Simulation summary

Zr3NbN2 (Amm2) was studied in PBEsol+DMFT, where its electronic specific-heat coefficient γ equals 5.796 mJ/(mol K²).
Within DFT (r2SCAN), CoLa3Rh (P21/m) is found to have an energy above the convex hull of 90 meV atom⁻¹, a cohesive energy per atom of 4.70 eV/atom, a density of states at the Fermi level of 0.80 per eV per atom, a band-structure Sommerfeld coefficient γ_band of 9.45 mJ/(mol K²) and a theoretical density of 6.77 g/cc.